Computed values

Ru4Ti5 (P-3m1), oxygen in an interstitial position (O_{i}) | r2SCAN | single-atom oxygen binding energy in the host 3.03 eV | ΔV_rel(O_i) 8.6 Å3 | M_tot(host cell + one O atom) − M_tot(host cell) 0.00 μ_B